First-principles data

We ran r²SCAN+U on orthorhombic FeBi3O6 [Cmc21] and found that its maximum altermagnetic splitting ΔE_max is 0.18 eV, its average altermagnetic spin splitting is 0.029 eV and its energy gain of the most stable altermagnetic configuration over the lowest non-altermagnetic one is -0.1 meV per magnetic atom.
When tetragonal Ti2La2O3Te2 [I4/mmm] is calculated with r²SCAN+U, the maximum altermagnetic splitting ΔE_max is 0.96 eV, the average altermagnetic spin splitting is 0.387 eV and the energy gain of the most stable altermagnetic configuration over the lowest non-altermagnetic one is 0.0 meV per magnetic atom.
When tetragonal HgCuO2 [I41/a] is calculated with r²SCAN, the maximum altermagnetic splitting ΔE_max is 0.29 eV, the average altermagnetic spin splitting is 0.084 eV and the energy gain of the most stable altermagnetic configuration over the lowest non-altermagnetic one is 6.8 meV per magnetic atom.
When monoclinic FeMnF6 [C2/c] is calculated with r²SCAN+U, the maximum altermagnetic splitting ΔE_max is 0.33 eV.